r2SCAN with HSE06 band edges run on CoSi2 on AlGaN2(0001) (remark: this method failed its lab check) finished: φ_Bn = 1.87 eV, φ_Bp = 2.31 eV
r2SCAN meta-GGA run on CoSi2(001) film on Si0.5Ge0.5(001) substrate, La on the Co site at the interface, 1.62×10¹⁴ per cm² (remark: another sort of site lies lower; a lone dopant may differ; an idealized interface; this method failed its lab check) finished: Schottky barrier height for electrons = 0.33 eV, Schottky barrier height for holes = 0.27 eV
r2SCAN with HSE06 band edges run on TaNi2Ga/AlGaAs2(110) interface (remark: this method failed its lab check) finished: φ_Bn = 0.87 eV, φ_Bp = 0.87 eV
r2SCAN with HSE06 band edges run on Hf2Ni on AlN(000-1) (remark: this method failed its lab check) finished: φ_Bn = 0.99 eV, φ_Bp = 4.62 eV
r2SCAN with HSE06 band edges run on Zr3Ir on SiGe(110) (remark: this method failed its lab check) finished: φ_Bn = 0.54 eV, φ_Bp = 0.49 eV
r2SCAN with HSE06 band edges run on NbN/AlGaN2(0001) interface (remark: this method failed its lab check) finished: φ_Bn = 1.80 eV, φ_Bp = 2.38 eV
r2SCAN+rVV10 with HSE06 band edges run on Cu2MgSiSe4(110) with a CaAg(010) overlayer (remark: this method failed a lab check: a barrier's change between two metals on one substrate) finished: φ_Bn = 0.17 eV, φ_Bp = 1.94 eV
r2SCAN+rVV10 with HSE06 band edges run on Im-3m Ta(110) on R-3c LaAlO3(10-14) (remark: this method failed a lab check: a barrier's change between two metals on one substrate) finished: φ_Bn = 0.923 eV, φ_Bp = 4.32 eV
r2SCAN+rVV10 with HSE06 band edges run on Mg(0001)–1L HfS2 interface (remark: this method failed a lab check: a barrier's change between two contacts, against spectra) finished: φ_Bn = 0.252 eV, φ_Bp = 1.80 eV
r2SCAN+rVV10 with HSE06 band edges run on monolayer PtTe2 on Cu(111) (remark: this method failed a lab check: a barrier's change between two contacts, against spectra) finished: φ_Bn = 0.820 eV, φ_Bp = -0.169 eV
r2SCAN+rVV10 with HSE06 band edges run on SnF4(001) with a ZrTe2(0001) overlayer (remark: this method failed a lab check: a barrier's change between two metals on one substrate) finished: φ_Bn = 0.0376 eV, φ_Bp = 5.51 eV
r2SCAN+rVV10 with HSE06 band edges run on Sr3P2O8(0001) with an Ag3Sn(100) overlayer (remark: this method failed a lab check: a barrier's change between two metals on one substrate) finished: φ_Bn = 4.96 eV, φ_Bp = 2.57 eV
r2SCAN with HSE06 band edges run on Rh2Si/Ge(111) interface finished: φ_Bn = 0.665 eV, φ_Bp = -0.0128 eV
r2SCAN+rVV10 with HSE06 band edges run on ZnTe(110) with an Al(111) overlayer (remark: this method failed a lab check: a barrier's change between two metals on one substrate) finished: φ_Bn = 1.12 eV, φ_Bp = 0.917 eV
r2SCAN+rVV10 with HSE06 band edges run on SnSb2Te4(0001) with a TiSi(001) overlayer (remark: this method failed a lab check: a barrier's change between two metals on one substrate) finished: φ_Bn = -0.26 eV, φ_Bp = 0.48 eV
r2SCAN+rVV10 with HSE06 band edges run on Pm-3m LaMg(100) on Fm-3m Na2O(111) (remark: this method failed a lab check: a barrier's change between two metals on one substrate) finished: φ_Bn = 1.14 eV, φ_Bp = 2.45 eV
r2SCAN+rVV10 with HSE06 band edges run on RuAl(110) on ZrO2-ended BaZrO3(001) (cubic perovskite structure) finished: φ_Bn = 1.75 eV
r2SCAN+rVV10 with HSE06 band edges run on Sr4As2O(001) with a TiW(100) [bcc (100)] overlayer (remark: this method failed a lab check: a barrier's change between two metals on one substrate) finished: φ_Bn = -0.03 eV, φ_Bp = 1.78 eV
r2SCAN+rVV10 with HSE06 band edges run on Ca2ZnN2(001) with an Au(111) overlayer (remark: this method failed a lab check: a barrier's change between two metals on one substrate) finished: φ_Bn = 1.27 eV, φ_Bp = 0.324 eV
r2SCAN+rVV10 with HSE06 band edges run on I4/mmm In(110) on P21/m ZrS3(001) (remark: this method failed a lab check: a barrier's change between two metals on one substrate) finished: φ_Bn = 0.490 eV, φ_Bp = 1.48 eV
r2SCAN+rVV10 with HSE06 band edges run on hexagonal MoTe2(0001) with a TaS2(0001) overlayer (remark: this method failed a lab check: a barrier's change between two metals on one substrate) finished: φ_Bn = 0.94 eV, φ_Bp = 0.27 eV
r2SCAN with HSE06 band edges run on Zn/AlGaN2(10-10) interface (remark: this method failed its lab check) finished: φ_Bn = 1.99 eV, φ_Bp = 2.20 eV
r2SCAN+rVV10 with HSE06 band edges run on P63/mmc La(0001) on Fm-3m GeTe(111) (remark: this method failed a lab check: a barrier's change between two metals on one substrate) finished: φ_Bn = 0.23 eV, φ_Bp = 0.05 eV
r2SCAN with HSE06 band edges run on Mg2Y/Si(111) interface (remark: this method failed its lab check) finished: φ_Bn = 0.25 eV, φ_Bp = 0.87 eV
r2SCAN with HSE06 band edges run on NiSi/Si(100) interface, with Au segregation (remark: this method failed its lab check) finished: φ_Bn = 0.59 eV, φ_Bp = 0.53 eV
r2SCAN+rVV10 with HSE06 band edges run on Cu2SnS3(010) with a LaMg(110) overlayer (remark: this method failed a lab check: a barrier's change between two metals on one substrate) finished: φ_Bn = 0.177 eV, φ_Bp = 0.426 eV
r2SCAN+rVV10 with HSE06 band edges run on Pm-3m PrMg(111) on P-6m2 InSe(0001) (remark: this method failed a lab check: a barrier's change between two metals on one substrate; 4f levels left out) finished: φ_Bn = 0.53 eV, φ_Bp = 0.57 eV
r2SCAN with HSE06 band edges run on Ta2Ni on InAlAs2(001) (remark: this method failed its lab check) finished: φ_Bn = 0.66 eV, φ_Bp = 0.70 eV
r2SCAN with HSE06 band edges run on MoN on GaSb(110) (remark: this method failed a lab check: a barrier's change between two contacts on one III–V crystal; this method failed a lab check: a barrier's change between two nitrides or other such compounds on Si or Ge) finished: φ_Bn = 0.34 eV, φ_Bp = 0.20 eV
r2SCAN with HSE06 band edges run on RhSi/CdS(10-10) interface (remark: this method failed a lab check: a barrier's change between two contacts on one III–V crystal; this method failed a lab check: a barrier's change between two nitrides or other such compounds on Si or Ge) finished: φ_Bn = 0.446 eV, φ_Bp = 1.72 eV
r2SCAN+rVV10 with HSE06 band edges run on KLaO2(10-14) with a CrB4(101) overlayer (remark: this method failed a lab check: a barrier's change between two metals on one substrate) finished: φ_Bn = 2.37 eV, φ_Bp = 2.76 eV
r2SCAN+rVV10 with HSE06 band edges run on PdBi2–1L arsenene interface (remark: this method failed a lab check: a barrier's change between two contacts, against spectra) finished: φ_Bn = 0.517 eV, φ_Bp = 1.588 eV